| compound | space group | experiment | method | remark | result |
|---|---|---|---|---|---|
| MnScSe3 | C2/m | - | r2SCAN | - | ΔE_hull 99 meV/atom; cohesive energy of the solid 4.25 eV per atom; volumetric mass density 4.85 g/cc |
| CaH₂Br₂ | P1̄ | - | r2SCAN | - | ΔE_hull 52 meV/atom; cohesive energy of the solid 3.22 eV per atom; volumetric mass density 3.06 g/cc |
| Na₄HgBi₂ | R3̄m | - | r2SCAN+rVV10 | - | ΔE_hull 51 meV/atom; cohesive energy of the solid 1.84 eV per atom; volumetric mass density 4.85 g/cc; DFT+SOC formation energy -0.364 eV per atom |
| FrTlCl₃ | Fm3̄m | - | r2SCAN+rVV10 | - | ΔE_hull 5 meV/atom; volumetric mass density 5.21 g/cc; DFT+SOC formation energy -1.578 eV per atom |
| Nd₂Co(SO₄)₂(TeO₃)₂ | P1̄ | - | r2SCAN+U | 4f levels left out | ΔE_hull 0.0 meV/atom; volumetric mass density 4.85 g/cc; total magnetization excluding 4f moments 3 μB per formula unit; DFT+SOC formation energy -2.115 eV per atom |
| EuGa₂(SeO₃)₄ | P2/m | - | r2SCAN | - | ΔE_hull 15 meV/atom; cohesive energy of the solid 4.20 eV per atom; volumetric mass density 5.01 g/cc |
| Ba₆Sb₂PCl₃ | C2/m | - | r2SCAN+rVV10 | - | ΔE_hull 59 meV/atom; cohesive energy of the solid 4.15 eV per atom; volumetric mass density 4.41 g/cc; DFT+SOC formation energy -1.944 eV per atom |
| NaTl₂PuI₆ | R3 | - | r2SCAN+U | - | ΔE_hull 13 meV/atom; volumetric mass density 5.34 g/cc |
| Li₂BaSnTe₄ | I4̄2m | - | r2SCAN+rVV10 | - | ΔE_hull 2 meV/atom; cohesive energy of the solid 3.43 eV per atom; volumetric mass density 4.88 g/cc; DFT+SOC formation energy -1.058 eV per atom |
| Zn₃Cr₄(PO₄)₆ | P1̄ | - | r2SCAN+U | - | ΔE_hull 0.0 meV/atom; volumetric mass density 4.05 g/cc |
| KCdPuBr₆ | P3̄1c | - | r2SCAN+rVV10 | - | ΔE_hull 49 meV/atom; cohesive energy of the solid 3.27 eV per atom; volumetric mass density 4.60 g/cc; DFT+SOC formation energy -1.610 eV per atom |
| Ti₁₁O₁₄ | P1̄ | - | r2SCAN+U | - | ΔE_hull 43 meV/atom; volumetric mass density 4.74 g/cc |
| NaSr₃RuO₆ | R3̄c | - | r2SCAN | - | ΔE_hull 0.0 meV/atom; cohesive energy of the solid 5.14 eV per atom; volumetric mass density 5.20 g/cc |
| Rb₂PbPuTe₄ | P2/m | - | r2SCAN+rVV10 | - | ΔE_hull 29 meV/atom; cohesive energy of the solid 3.39 eV per atom; volumetric mass density 6.07 g/cc; DFT+SOC formation energy -1.055 eV per atom |
| K₅U₂O₄F₉ | C2/c | K5U2O4F9 (phase not stated): density 4.379 g/cm³ (293 K, triclinic) | r2SCAN | - | ΔE_hull 0.0 meV/atom; cohesive energy of the solid 5.06 eV per atom; volumetric mass density 4.43 g/cc; DFT+SOC formation energy -3.355 eV per atom |
| FrPt₂Se₃ | R3̄m | - | r2SCAN+rVV10 | - | ΔE_hull 0.0 meV/atom; volumetric mass density 8.23 g/cc; DFT+SOC formation energy -0.717 eV per atom |
| In₂NbCl₄F₂ | C2/m | - | r2SCAN+rVV10 | - | ΔE_hull 22 meV/atom; cohesive energy of the solid 3.95 eV per atom; volumetric mass density 3.98 g/cc |
| Na₄Cu(P₃O₉)₂·4H₂O | P1̄ | - | r2SCAN+U | - | ΔE_hull 24 meV/atom; volumetric mass density 2.62 g/cc |
| K₂NpS₃ | C2/m | - | r2SCAN+rVV10 | - | ΔE_hull 0.0 meV/atom; cohesive energy of the solid 4.43 eV per atom; volumetric mass density 4.18 g/cc; DFT+SOC formation energy -1.765 eV per atom |
| Cs₂Hg₃Br₈ | C2/m | - | r2SCAN+rVV10 | - | ΔE_hull 43 meV/atom; cohesive energy of the solid 2.20 eV per atom; volumetric mass density 4.94 g/cc; DFT+SOC formation energy -0.993 eV per atom |
| Cs₂MnAlTe₄ | Fddd | - | r2SCAN+rVV10 | - | ΔE_hull 64 meV/atom; cohesive energy of the solid 3.24 eV per atom; volumetric mass density 4.63 g/cc; DFT+SOC formation energy -0.888 eV per atom |
| ReCl3 | R-3m | cohesive energy 3.65 eV per atom (heats of formation), density 4.81 g/cm³ (298 K), formation enthalpy -264 kJ/mol (298 K) | r2SCAN+rVV10 | - | ΔE_hull 0.0 meV/atom; cohesive energy of the solid 3.90 eV per atom; volumetric mass density 4.77 g/cc; DFT+SOC formation energy -0.900 eV per atom |
| Ba₆Sb₂AsN | P2₁/c | - | r2SCAN+rVV10 | - | ΔE_hull 82 meV/atom; cohesive energy of the solid 3.83 eV per atom; volumetric mass density 5.02 g/cc; DFT+SOC formation energy -1.150 eV per atom |
| CuScS2 | Pnma | - | r2SCAN | - | ΔE_hull 12 meV/atom; cohesive energy of the solid 4.94 eV per atom; volumetric mass density 3.94 g/cc |